Calculations on hexagonal WSi2 [P6422, No. 181] with r²SCAN+D3(BJ) yield a unit cell volume of 118.4 Å³, a number of formula units Z of 3 and a volume per atom of 13.15 Å³.

Calculations on Ca8Pt2Ga [C2/m, No. 12] with r2SCAN meta-GGA yield a conventional cell volume (22 atoms) of 662.4 Å³ and a volume per atom of 30.11 Å³.

Calculations on AgCu2Al [F-43m, No. 216] with DFT (PBE) yield a conventional cell volume of 226.2 Å³ and a number of formula units Z of 4.

With DFT (PBEsol), we obtain for Pd2In3 [P-3m1, No. 164] a unit-cell volume (Z = 1) of 97.95 Å³.

With MACE-MPA-0 (machine-learned potential), we obtain for In6N2P3As [P3m1] a volume of the conventional unit cell (Z = 1) of 277.9 Å³.

With r2SCAN meta-GGA, we obtain for Ti3Pt2NiSi3 [P3m1] a unit-cell volume (Z = 1) of 144.0 Å³.

Calculations on Ta2NbCN2 [Amm2, No. 38] with DFT (PBE) yield a cell volume of 140.1 Å³ and a number of formula units Z of 2.

With DFT (PBEsol), we obtain for Pu2Pt [Pnma, No. 62] a unit cell volume of 276.7 Å³ and a number of atoms in the cell of 12.

Calculations on Ti2Ge [Fd-3m, No. 227] with PET-OMAD-S (machine-learned potential) yield a cell volume V of 839.2 Å³ and a number of atoms in the cell of 48.

With DFT (PBEsol), we obtain for CaLaPd2As2 [P-3m1, No. 164] a conventional cell volume (Z = 1) of 127.5 Å³.

Calculations on NaCaSb [P4/nmm, No. 129] with r²SCAN+rVV10 yield a conventional cell volume (Z = 2) of 173.4 Å³.

With r2SCAN meta-GGA, we obtain for WRh2Zn [Fm-3m, No. 225] a volume of the unit cell (16 atoms) of 228.5 Å³.

With r2SCAN meta-GGA, we obtain for Na2YScSeS3 [R3m, No. 160] a volume of the unit cell (hexagonal axes) of 530.2 Å³, a number of atoms in the cell of 24 and a volume per atom of 22.09 Å³.

With r2SCAN meta-GGA, we obtain for Zr2TiNb6 [Fmmm, No. 69] a unit cell volume (Z = 4) of 685.6 Å³ and a volume per atom of 19.04 Å³.

With SevenNet-l3i5 (machine-learned potential), we obtain for Au4Co5Sn3 [P3m1, No. 156] a conventional cell volume (Z = 1) of 197.4 Å³.

Calculations on ZrAsP [P4/nmm] with r2SCAN meta-GGA yield a volume of the unit cell (6 atoms) of 107.3 Å³ and a volume per atom of 17.89 Å³.

Calculations on Pd4Cu3In2 [C2/m, No. 12] with PET-MAD-S 1.6 (machine-learned potential) yield a unit cell volume (Z = 2) of 268.2 Å³ and a volume per atom of 14.90 Å³.

With HSE06 hybrid DFT, we obtain for W2NiPt [Pmmm, No. 47] a cell volume V of 56.66 Å³ and a number of formula units Z of 1.

With r²SCAN+U, we obtain for Ca16NdCu31O64 [P-1, No. 2] a unit cell volume (Z = 1) of 1243 Å³.

Calculations on AuIn3Sb2Te2 [P-4m2, No. 115] with SCAN+rVV10 yield a volume of the conventional unit cell (Z = 1) of 266.0 Å³ and a volume per atom of 33.25 Å³.

Calculations on NbWSbP [Imm2] with DFT (PBEsol) yield a unit cell volume of 140.0 Å³ and a number of atoms in the cell of 8.

With DFT (PBE), we obtain for Co3RuSiGe [Pm, No. 6] a unit cell volume (Z = 2) of 142.1 Å³ and a volume per atom of 11.84 Å³.

Calculations on Gd6Pd7Au [R-3] with PBE+U yield a volume of the unit cell (hexagonal axes) of 919.4 Å³, a number of formula units Z of 3 and a volume per atom of 21.89 Å³.

Calculations on YMoGe [P4/nmm, No. 129] with SevenNet-l3i5 (machine-learned potential) yield a conventional cell volume (6 atoms) of 122.0 Å³.